- La3Cu2Zn (P4/mmm): r2SCAN meta-GGA (remark: metallic, and in good metals electrons carry most of the heat) bulk modulus divided by modulus of rigidity 2.41, longitudinal sound velocity vL 3.53 km s⁻¹, shear wave velocity 1.82 km s⁻¹, Debye-averaged speed of sound 2.04 km s⁻¹, ΘD 208 K, theoretical minimum κL 0.47 W/(m K)
- silver aluminum selenide AgAlSe2 (P42/m): r2SCAN+rVV10 vibrational contribution to the free energy at 50 K 29 meV per atom, vibrational contribution to the free energy at 100 K 22 meV per atom, vibrational contribution to the free energy at 200 K -4 meV per atom, vibrational contribution to the free energy at 298 K -41 meV per atom, vibrational contribution to the free energy at 600 K -195 meV per atom, vibrational contribution to the free energy at 1000 K -459 meV per atom
- K2Sn(SH)6 (R-3): r2SCAN+rVV10 shifted to the HSE06 gap photon energy at which the direct absorption coefficient reaches 1 μm⁻¹ 3.24 eV, theoretical onset energy in excess of the band gap Eg 0.11 eV, photon energy at which the direct absorption coefficient reaches 10 μm⁻¹ 4.10 eV, direct optical absorption coefficient α at λ = 589 nm 0.00 per μm, ideal PCE at 0.5 μm absorber thickness (direct transitions only) 2.4 %
- SrCaSn (Pnma): r2SCAN meta-GGA temperature derivative of thermal pressure in the a direction at 300 K 1.4 MPa/K, temperature derivative of thermal pressure in the b direction at 300 K 1.7 MPa/K, thermal pressure slope ∂Pth/∂T along c at 300 K 1.4 MPa/K